formula & symmetry & theory & magnetic moment [μB per formula unit] \\
\hline
SnRh$_8$ & No. 139 & r²SCAN & 2.01 \\
ZrPCl & No. 59 & r²SCAN & 0.00 \\
Mo$_2$Ta & No. 227 & r²SCAN+rVV10 & 0.00 \\
MoV$_2$NbTe$_8$ & No. 25 & r²SCAN+rVV10 & 1.25 \\
KCN & No. 12 & r²SCAN & 0.00 \\
SnFeMn & No. 62 & HSE & 6.83 \\
HgMgTe$_2$ & No. 122 & r²SCAN & 0.00 \\
V$_3$IrO$_9$ & No. 15 & r²SCAN & 0.00 \\